Simulation summary

Task: estimate the r²SCAN+U result for monoclinic UCa2Na3O6 (space group C2/m, #12).
Answer: m(U) 0.90 Bohr magnetons

Q: What does PBEsol give for In2BiSb (space group P-4m2)?
A: The c-axis component of the lattice thermal conductivity tensor at room temperature is 4.412 W/mK.